Simulation summary

compound; symmetry; functional; result
CaAgSn₃; Cmmm; r²SCAN; ρλ along the worst axis 51.4 ×10⁻¹⁶ Ω m²
Y₆Ag₃Al; P2₁/m; r²SCAN; ρλ along the worst axis 48.0 ×10⁻¹⁶ Ω m²
Sr₂MgAg₂Zn; Ibam; r²SCAN; ρλ along the worst axis 35.4 ×10⁻¹⁶ Ω m²
Cr2CoB2; Immm; r²SCAN; ρλ along the worst axis 18.8 ×10⁻¹⁶ Ω m²
Ta₂Nb₃Ru₃; R3m; r²SCAN; ρλ along the worst axis 23.3 ×10⁻¹⁶ Ω m²
Sc₄Mg₅Hf; P4/mmm; r²SCAN; ρλ along the worst axis 25.9 ×10⁻¹⁶ Ω m²
Sc₂Au₂Sn; P4/mbm; r²SCAN; ρλ along the worst axis 43.2 ×10⁻¹⁶ Ω m²
TiCr; P2₁/m; r²SCAN; ρλ along the worst axis 30.3 ×10⁻¹⁶ Ω m²
Cu₅In; P4/mmm; r²SCAN; ρλ along the worst axis 8.37 ×10⁻¹⁶ Ω m²
Ca₄GaAl₃; Pmm2; r²SCAN; ρλ along the worst axis 46.1 ×10⁻¹⁶ Ω m²
ZrTi₂Pd₄As₄; Pm; r²SCAN; ρλ along the worst axis 220 ×10⁻¹⁶ Ω m²
CrRh₆Ga; P4/mmm; r²SCAN; ρλ along the worst axis 18.4 ×10⁻¹⁶ Ω m²
CaAu2In3; Pmc21; r²SCAN; ρλ along the worst axis 41.1 ×10⁻¹⁶ Ω m²
LaScMnGe₂; I-4m2; r²SCAN; ρλ along the worst axis 192 ×10⁻¹⁶ Ω m²
MgPt₅As; P4/mmm; r²SCAN; ρλ along the worst axis 18.6 ×10⁻¹⁶ Ω m²
VCoNi₁₄; Amm2; r²SCAN; "ρλ along the worst axis 14.6 ×10⁻¹⁶ Ω m²; transport spin polarization 15 %"
Mg3Pt2; P-3m1; r²SCAN; ρλ along the worst axis 13.3 ×10⁻¹⁶ Ω m²
La₂Rh₃CuSn₄; P-4m2; r²SCAN; ρλ along the worst axis 32.5 ×10⁻¹⁶ Ω m²
La₂Cu₃; Cmce; r²SCAN; ρλ along the worst axis 22.4 ×10⁻¹⁶ Ω m²
Zr₂RhPt₅; Pbam; r²SCAN; ρλ along the worst axis 21.2 ×10⁻¹⁶ Ω m²
K₃BiOs₂O₉; P-3m1; r²SCAN; ρλ along the worst axis 449 ×10⁻¹⁶ Ω m²
Ba₃NiZn₂; Pnma; r²SCAN; ρλ along the worst axis 59.0 ×10⁻¹⁶ Ω m²
LaCu6Ga6; Immm; r²SCAN; ρλ along the worst axis 18.3 ×10⁻¹⁶ Ω m²
Ti₅Ga; P-62m; r²SCAN; ρλ along the worst axis 19.0 ×10⁻¹⁶ Ω m²